Simulation summary

* CaAuZn2Sn in Fmm2, orthorhombic: GGA-PBEsol unit cell volume (Z = 4) 416.9 Å³, volume per atom 20.85 Å³
* Au5Ag4 in I4/mmm: r²SCAN unit cell volume 313.0 Å³, number of atoms in the cell 18
* Hf3Nb2Se9Te in P3m1: r²SCAN+rVV10 unit cell volume 367.2 Å³, number of formula units Z 1
* AgAuO2 in C2/m, monoclinic: HSE unit cell volume 126.6 Å³, number of formula units Z 2
* Ga4N3P in Amm2, orthorhombic: GFN1-xTB (tight binding) unit cell volume 247.2 Å³, number of atoms in the cell 16
* GeO2 in I-4, tetragonal: GGA-PBE unit cell volume 730.5 Å³, number of formula units Z 10
* Ca3SnV4(PO4)8 in Cm, monoclinic: HSE unit cell volume 1184 Å³, number of atoms in the cell 96, volume per atom 12.33 Å³
* Ti5In3Ga in P63/mcm, hexagonal: GGA-PBE unit cell volume (18 atoms) 335.3 Å³